We ran r²SCAN+rVV10 with HSE06 band edges on tetragonal MgF2 (110)/tetragonal AgAlSe2 (101) and found that its Ev(MgF2) - Ev(AgAlSe2) is -5.99 eV and its Ec(MgF2) - Ec(AgAlSe2) is 1.32 eV.
When hole carriers in monoclinic CoP2 (P2_1/c) is calculated with HSE06 + SOC, the maximum power factor per unit relaxation time (PF/τ) for Seebeck magnitudes ≥ 100 μV/K at 300 K is 19 ×10¹⁰ W/(m K² s).
We ran HSE06 on tetragonal SrZnSbF (P4/nmm) and found that its theoretical E_gap is 0.56 eV.
We ran r2SCAN on rhombohedral NH4MnAs3S6 (R3) and found that its E_hull is 0.0 meV per atom, its cohesion energy is 3.30 eV per atom and its crystal density is 2.96 g cm⁻³.
We ran r2SCAN on orthorhombic Li4Zn(NH2)6 (C222_1) and found that its powder SHG coefficient is 0.98 pm/V, its largest nonlinear optical coefficient d with fundamental and second harmonic polarised in the same direction is 1.34 pm/V and its Miller coefficient is 0.199 pm/V.
When cubic Ti4Pt2O (Fd-3m) is calculated with r2SCAN, the electric field gradient Vzz at O is 1.00 ×10²¹ V/m², the ηQ(O) is 0.00, the size of the O NMR quadrupolar coupling CQ is 0.622 MHz and the highest pure quadrupole resonance frequency of oxygen is 0.186 MHz.
We ran r2SCAN on rhombohedral Sr2CaPd6Pt3 (R-3m) and found that its spectral reflectance R(λ) at 450 nm is 53 %, its spectral reflectance R(λ) at 550 nm is 57 %, its spectral reflectance R(λ) at 633 nm is 59 % and its spectral reflectance R(λ) at 650 nm is 59 %.
When orthorhombic CsMgGaF6 (Imma) is calculated with r2SCAN, the electron effective mass mn* (density of states) is 0.54 mₑ, the conduction band effective density of states Nc at 300 K is 1e+19 per cm³, the energy difference between the first and second conduction bands is 2.59 eV, the effective mass of holes is 9.4 mₑ, the mh* (DOS) is 13 mₑ and the valence-band effective DOS at 300 K is 1.2e+21 per cm³.
When orthorhombic ZrHf2S (Cmcm) is calculated with HSE06, the theoretical E_gap is 0.00 eV.
We ran PBEsol+DMFT on rhombohedral Pd2Co3Ni2 (R3m) (-3% biaxial strain in the (11-20) plane) and found that its largest screened d-shell local moment in the paramagnetic phase is 1.347 μB, its largest instantaneous d-shell magnetic moment is 1.795 μB and its ratio of the quasiparticle effective mass to the band mass is 3.077.
We ran r2SCAN on Sr2PdCu4Si3 (P-4m2) and found that its width of the energy range where the principal components of Re ε differ in sign is 0.00 eV and its average interband ε₂ between 800 and 2500 nm is 28.
We ran r²SCAN+D3(BJ) on trigonal AuI (P-3m1) and found that its lowest Γ-point phonon frequency excluding acoustic modes (imaginary reported as negative) is -54.47 cm-1.
When orthorhombic PtCu2Al4 (Cmmm) is calculated with LDA, the mean density of states in a window of roughly ±0.2 eV centred on EF is 0.183 states/eV per atom.
When monoclinic Zr2IrPd (P2_1/m) is calculated with r2SCAN, the spectral reflectance R(λ) at 450 nm is 48 %, the spectral reflectance R(λ) at 550 nm is 52 %, the spectral reflectance R(λ) at 633 nm is 52 % and the spectral reflectance R(λ) at 650 nm is 53 %.
When monoclinic FePd2F8 (C2/m) is calculated with r²SCAN+U, the plasma frequency is 1.87 eV, the vF,rms is 3.98 ×10⁵ m/s, the electrical resistivity times electron MFP is 56.3 ×10⁻¹⁶ Ω m², the minimum unscreened plasma frequency is 0.12 eV, the ωp,max is 3.23 eV and the ρλ along the most favorable axis is 18.8 ×10⁻¹⁶ Ω m².
We ran r²SCAN+rVV10 on trigonal Cs3IBr2 (P-3m1) and found that its electric field gradient Vzz at I is 2.13 ×10²¹ V/m², its ηQ(I) is 0.00, its size of the I NMR quadrupolar coupling CQ is 35.4 MHz, its highest pure quadrupole resonance frequency of iodine is 10.6 MHz, its electric field gradient Vzz at Br is -0.53 ×10²¹ V/m² and its ηQ(Br) is 0.00.